Calculated properties

Formula  Space group  Case  Method  Remark  Net moment [μB/atom]
ScCoP  P-62m  -  r²SCAN  -  0.00
MnAu6Zn2  C2/m  -  r²SCAN  -  0.00
La2Te5  Cmcm, #63  -  r²SCAN+rVV10  -  0.00
TaIrTiAl  F-43m  -  LDA (VWN)  not the ground state  0.45
Ti2Te  Pnnm  -  r²SCAN  -  0.00
FeMnMoZn  F-43m, #216  (001) plane strained biaxially by -4.5%  GGA-PBEsol  -  0.50
Fe2S4V  Cm, #8  -  r²SCAN  -  0.00
K2Np(BO3)2  R-3m  -  r²SCAN  -  0.00
C4Ti3V3  P3m1, #156  -  HSE  -  0.14
ZnGaAlO4  Imma  -  r²SCAN  -  0.00
K4Np3O12Sr  Im-3m, #229  -  r²SCAN+U  -  0.00
B2O6Pu  C2, #5  -  r²SCAN+rVV10  -  0.22